Within HSE06, NaCdCl3 (space group R-3) is found to have a theoretical lowest direct bandgap of 5.34 eV.
Within PET-MAD-S 1.6+D3(BJ) (machine-learned potential), a sheet of GaAlTe2 (space group P3m1) (2 layers) is found to have a cleavage energy Ecl of 0.27 J/m².
ordered K₁.₇₅Li₀.₂₅S (space group P4̄3m) was studied in r²SCAN (remark: doubtful: it includes the strain energy of another functional's geometry), where its ΔEf equals -1.22 eV atom⁻¹.
half-Heusler AlLiSi ((110) in-plane biaxial strain of +1%) was studied in MACE-MPA-0 (machine-learned potential), where its lowest optical phonon frequency at Γ (imaginary shown as negative) equals 300.4 1/cm.
Within r²SCAN, Sr2InReO6 (space group P21/c) is found to have a mass density of 7.20 g cm⁻³, a formation energy with respect to competing phases of 33 meV per atom and an atomization energy per atom of 5.45 eV atom⁻¹.
Cl₅CsLi₂Na₂ (space group Amm2) was studied in r²SCAN, where its mass density equals 2.38 g cm⁻³, its formation energy with respect to competing phases equals 45 meV per atom and its atomization energy per atom equals 3.33 eV atom⁻¹.
Within LAK, Hf2ZrTiO8 (space group Pmmm) is found to have a V/N of 12.3 A^3/atom.
FeO₄RbSi (space group Cm) was studied in r²SCAN+U, where its theoretical lowest direct bandgap equals 3.39 eV.